First-principles data

Cs₄Pd(PO₄)₂ in P1̄ was studied in r2SCAN, where its conduction-band density-of-states effective mass equals 14 m0, its conduction-band effective DOS at 300 K equals 1.3e+21 per cm³, its energy difference between the first and second conduction bands equals 1.72 eV, its DOS effective mass m*_DOS (holes) equals 20 m0, its effective density of states in the valence band at 300 K equals 2.2e+21 per cm³ and its energy separation between the two highest valence bands equals 0.14 eV.
Within r2SCAN+rVV10, cobalt niobium telluride (CoNbTe₂) in P3m1 is found to have a conduction-band density-of-states effective mass of 4.3 m0, a conduction-band effective DOS at 300 K of 2.2e+20 per cm³, an energy difference between the first and second conduction bands of 1.07 eV, an effective mass of holes of 2.0 m0, a DOS effective mass m*_DOS (holes) of 3.8 m0 and an effective density of states in the valence band at 300 K of 1.9e+20 per cm³.
calcium manganese fluoride (CaMnF₅) in P2₁/c was studied in r2SCAN+U, where its conduction-band density-of-states effective mass equals 13 m0, its conduction-band effective DOS at 300 K equals 1.2e+21 per cm³, its energy distance to the next-lowest conduction band with the same spin orientation equals 0.02 eV, its effective mass of holes equals 7.4 m0, its DOS effective mass m*_DOS (holes) equals 12 m0 and its effective density of states in the valence band at 300 K equals 1e+21 per cm³.
Within r2SCAN+rVV10, CsTlWS4 in P21/m is found to have a conduction-band density-of-states effective mass of 1.8 m0, a conduction-band effective DOS at 300 K of 6.2e+19 per cm³, an energy difference between the first and second conduction bands of 0.12 eV, an effective mass of holes of 1.4 m0, a DOS effective mass m*_DOS (holes) of 3.0 m0 and an effective density of states in the valence band at 300 K of 1.3e+20 per cm³.
Within r2SCAN, copper magnesium oxide (Cu₅MgO₈) in F4̄3m is found to have a conduction-band density-of-states effective mass of 2.4 m0, a conduction-band effective DOS at 300 K of 9.5e+19 per cm³, an energy distance to the next-lowest conduction band with the same spin orientation of 0.52 eV, an effective mass of holes of 2.7 m0, a DOS effective mass m*_DOS (holes) of 8.4 m0 and an effective density of states in the valence band at 300 K of 6.1e+20 per cm³.
Within r2SCAN+rVV10, C14H18Cl2HgN2 in P-4b2 is found to have a conduction-band density-of-states effective mass of 1.6 m0, a conduction-band effective DOS at 300 K of 5.1e+19 per cm³, an energy difference between the first and second conduction bands of 0.06 eV, an effective mass of holes of 4.5 m0, a DOS effective mass m*_DOS (holes) of 3.6 m0 and an effective density of states in the valence band at 300 K of 1.7e+20 per cm³.
Within r2SCAN+rVV10, Ba₂HBr₂F in P4̄m2 is found to have a conduction-band density-of-states effective mass of 0.58 m0, a conduction-band effective DOS at 300 K of 1.1e+19 per cm³, an energy difference between the first and second conduction bands of 0.87 eV, an effective mass of holes of 3.1 m0, a DOS effective mass m*_DOS (holes) of 4.4 m0 and an effective density of states in the valence band at 300 K of 2.3e+20 per cm³.
lanthanum gadolinium hafnium oxide (LaGdHf₂O₇) in Imma was studied in r2SCAN, where its conduction-band density-of-states effective mass equals 11 m0, its conduction-band effective DOS at 300 K equals 9.3e+20 per cm³, its energy distance to the next-lowest conduction band with the same spin orientation equals 0.00 eV, its effective mass of holes equals 1.6 m0, its DOS effective mass m*_DOS (holes) equals 2.7 m0 and its effective density of states in the valence band at 300 K equals 1.1e+20 per cm³.
chromium vanadium tungsten oxide (CrVW₂O₈) in Cmmm was studied in r2SCAN+U, where its conduction-band density-of-states effective mass equals 1.4 m0, its conduction-band effective DOS at 300 K equals 4.4e+19 per cm³, its energy distance to the next-lowest conduction band with the same spin orientation equals 0.60 eV, its energy of the opposite-spin conduction band minimum above the CBM equals 1.05 eV, its effective mass of holes equals 1.5 m0 and its DOS effective mass m*_DOS (holes) equals 1.1 m0.
Within r2SCAN+U, LiMn(AsO4)(CO3) in P21 is found to have a conduction-band density-of-states effective mass of 5.2 m0, a conduction-band effective DOS at 300 K of 3e+20 per cm³, an energy distance to the next-lowest conduction band with the same spin orientation of 0.30 eV, an effective mass of holes of 9.2 m0, a DOS effective mass m*_DOS (holes) of 13 m0 and an effective density of states in the valence band at 300 K of 1.2e+21 per cm³.
Within r2SCAN, La₂Mn₂O₃Se₂ in I4/mmm is found to have a conduction-band density-of-states effective mass of 1.1 m0, a conduction-band effective DOS at 300 K of 3e+19 per cm³, an energy distance to the next-lowest conduction band with the same spin orientation of 0.00 eV, an effective mass of holes of 2.4 m0, a DOS effective mass m*_DOS (holes) of 5.7 m0 and an effective density of states in the valence band at 300 K of 3.4e+20 per cm³.
Within r2SCAN+rVV10, Ga₄SnSb₂Te in I4̄2m is found to have a conduction-band density-of-states effective mass of 0.032 m0, a conduction-band effective DOS at 300 K of 1.4e+17 per cm³, an energy difference between the first and second conduction bands of 0.58 eV, an effective mass of holes of 0.31 m0, a DOS effective mass m*_DOS (holes) of 0.86 m0 and an effective density of states in the valence band at 300 K of 2e+19 per cm³.